Computed values

1. hexagonal CrB₂ (chromium diboride) (space group P6₃/mmc), double counting: fixed, bands: r2scan, kelvin: 600: r2SCAN+DMFT at 600 K with a fixed double counting, paramagnetic paramagnet's gap by DMFT 0.0 eV, paramagnet's largest lasting local moment along one axis by DMFT 0.75 μB, largest instantaneous local moment along one axis by DMFT 2.06 μB; vs experiment: CrB2 (P6/mmm): band gap 0 eV (a metal, no gap)